With DFT (r2SCAN), we obtain for Li$_4$AsF in Cmc2$_1$, No. 36 an effective mass of electrons along the crystallographic c axis of 0.39 m0, an a-axis electron effective mass of 0.47 m0 and an electron effective mass along b of 1.2 m0.

Calculations on FeCuZn in Pbcm, No. 57 with DFT (r2SCAN) yield a net spin moment of 0.00 μB/atom.

Calculations on WRh$_2$Pt$_2$ in C2/m, No. 12 with DFT (r2SCAN) yield a spectral reflectance R(λ) at 450 nm of 68 %, a spectral reflectance R(λ) at 550 nm of 68 %, a spectral reflectance R(λ) at 633 nm of 66 % and a spectral reflectance R(λ) at 650 nm of 67 %.

Calculations on NaSrTiBiO$_6$ in F$\bar{4}$3m, No. 216 with hybrid DFT (HSE06) yield a theoretical energy gap of 2.42 eV.